tetragonal LuBi₂O₄Cl (P4/mmm, No. 123) | DFT-PBEsol | bulk modulus: 81 GPa
MoVN2 (P-6m2), on the lattice of NbVN2 | DFT-PBEsol | theoretical band gap: 0.00 eV